{"formula": "MgYZnGe2", "sg": "P3m1", "xc": "LDA", "unit cell volume [Å³]": 102.2, "number of formula units Z": 1}
{"formula": "In4N3P", "sg": "Cm", "xc": "GFN1-xTB (tight binding)", "volume of the conventional unit cell (Z = 2) [Å³]": 315.1}
{"formula": "orthorhombic BaPbLu4O8", "sg": "#38", "xc": "GGA-PBEsol", "volume of the conventional unit cell (Z = 2) [Å³]": 405.7, "volume per atom [Å³]": 14.49}
{"formula": "rhombohedral MnFe", "sg": "#166", "xc": "MEAM (force field)", "unit-cell volume (hexagonal axes, 6 atoms) [Å³]": 72.55}
{"formula": "hexagonal AuCu5", "sg": "#189", "xc": "r²SCAN", "cell volume V (Z = 1) [Å³]": 75.36, "volume per atom [Å³]": 12.56}
{"formula": "monoclinic ordered In0.375Ga0.5Al0.125P", "sg": "#6", "xc": "r²SCAN", "unit-cell volume [Å³]": 356.0, "number of atoms in the cell": 16, "volume per atom [Å³]": 22.25}
{"formula": "rhombohedral Sc2InGaO6", "sg": "#146", "xc": "MACE-MPA-0 (machine-learned potential)", "unit cell volume (hexagonal axes) [Å³]": 354.3, "number of formula units Z": 3, "volume per atom [Å³]": 11.81}
{"formula": "rhombohedral Bi4S3Te3", "sg": "#160", "xc": "LDA", "volume of the unit cell (hexagonal axes) [Å³]": 860.5, "number of formula units Z": 3, "volume per atom [Å³]": 28.68}